DFT results

- interface of In$_{0.1875}$Al$_{0.625}$Ga$_{0.1875}$N with Al$_{0.5625}$Ga$_{0.4375}$N, (10$\bar{1}$0) orientation, at the in-plane lattice constant of GaN: HSE06 + spin-orbit coupling (remark: this method failed a lab check: barrier for holes) valence band discontinuity ΔE$_{v}$ (positive if higher in In$_{0.1875}$Al$_{0.625}$Ga$_{0.1875}$N) 0.042 eV